DFT results

When RbVCl₆ (F4̄3m) is calculated with DFT-PBE, the cell volume is 1054 Å³ and the number of formula units Z is 4.
We ran DFT-PBE on SrPd₂As₂ (I4/mmm) and found that its cell volume is 205.1 Å³ and its number of atoms in the cell is 10.
When SrCuGa₂ (R3̄m) is calculated with DFT-r2SCAN, the cell volume (hexagonal axes, Z = 3) is 262.3 Å³ and the volume per atom is 21.86 Å³.
When Ni₄Zn₃Ge (Im3̄m) is calculated with DFT-r2SCAN, the cell volume (16 atoms) is 186.7 Å³ and the volume per atom is 11.67 Å³.